gallium arsenide, substitutional tin impurity at the gallium site neighboring a substitutional tin impurity at the gallium site
functional: HSE
binding energy Eb (positive means attraction) for p-type limit, EF = Ev: -0.29 eV
binding energy Eb (positive means attraction) for EF = Ev + Eg/2: -0.29 eV
binding energy Eb (positive means attraction) for n-type limit, EF = Ec: -0.29 eV
binding energy Eb (positive means attraction) for neutral pair from neutral constituents: -0.29 eV

gallium antimonide, substitutional beryllium impurity at the gallium site neighboring hydrogen at an interstitial site
functional: HSE
binding energy Eb (positive means attraction) for Be(Ga)′ + Hᵢ• ⇌ (Be(Ga)–Hᵢ)×: 0.51 eV

α-quartz SiO2 (P3221), C on O's site next to interstitial F
functional: HSE
remark: C_O–F_i(+3) can rearrange into a lower defect; C_O–F_i(+3) may not be converged; C_O–F_i can rearrange into a lower defect; the host may rearrange around C_O–F_i(+3); F_i(+1) can rearrange into a lower defect; F_i can rearrange into a lower defect
binding energy Eb (positive means attraction) for C(O)•• + Fᵢ• ⇌ (C(O)–Fᵢ)•••: 4.30 eV

wurtzite GaN (P63mc), O on N's site next to P on N's site
functional: r²SCAN
binding energy Eb (positive means attraction) for O(N)• + P(N)× ⇌ (O(N)–P(N))•: 0.06 eV